Calculated properties

formula & symmetry & functional & result \\
\hline
TaRuNiCu & Pmmm & AM05 & unit-cell volume (Z = 1) 51.94 Å³; volume per atom 12.98 Å³ \\
BeZn2Se2Te & P3m1 & DFT-LDA & unit-cell volume 129.0 Å³; number of atoms in the cell 6; volume per atom 21.50 Å³ \\
AgMo6Br13 & P-1 & r2SCAN+U+rVV10 & unit-cell volume (Z = 2) 1083 Å³; volume per atom 27.08 Å³ \\
Au3CuSn4 & C2/m & r2SCAN meta-GGA & unit-cell volume (16 atoms) 350.3 Å³ \\
HfTa3Ga4Sb4 & I4mm & r2SCAN meta-GGA & unit-cell volume 469.5 Å³; number of formula units Z 2 \\
H₂MgO₈S₂ & P2₁/c, no. 14 & r2SCAN meta-GGA & unit-cell volume 292.8 Å³; number of formula units Z 2 \\
V-Ni-Rh-Ga compound VNiRh₄Ga₂ & P4/mmm, no. 123 & DFT (PBEsol) & unit-cell volume 104.3 Å³; number of atoms in the cell 8 \\
Hf4Ru & I4/m & optPBE-vdW & unit-cell volume (10 atoms) 201.7 Å³ \\